First-principles data

CrRu5B12 (P-62m), spin-orbit: if heavy by r2SCAN with the coupling to phonons → Sommerfeld constant from r2SCAN with any spin-orbit coupling correction included 10.18 mJ/(mol K²)
Sc4Se3S (Cmmm) by r2SCAN with the coupling to phonons → Sommerfeld constant from r2SCAN with any spin-orbit coupling correction included 14.67 mJ/(mol K²)
Sc2WC2 (C2/c) by Eliashberg theory (on r2SCAN's linear response, with PBEsol's spin-orbit correction) → Sommerfeld constant from r2SCAN with any spin-orbit coupling correction included 5.91 mJ/(mol K²), anisotropic Eliashberg Tc with the r2SCAN functional (incl. SOC correction, if any) 0.1 K, electron-phonon mass enhancement parameter λ 0.33, superconducting Tc within the isotropic approximation to Eliashberg theory 0.0 K, λep⟨(ħω)²⟩ in r²SCAN, including any correction for spin–orbit coupling 737 meV², Allen-Dynes logarithmic average frequency ωln (r2SCAN, any SOC correction included) 34.4 meV
TiNb2Mo (F-43m), spin-orbit: if heavy by r2SCAN with the coupling to phonons → Sommerfeld constant from r2SCAN with any spin-orbit coupling correction included 35.24 mJ/(mol K²)